Calculated properties

Sr3In2O5F2 [I4/mmm]; hybrid DFT (HSE06); ε_inf 3.15; refr. index 1.78; refractive index anisotropy (Δn) 0.079; R (below Eg) 0.078; high-frequency polarizability α∞ 18.5 Å³ per formula unit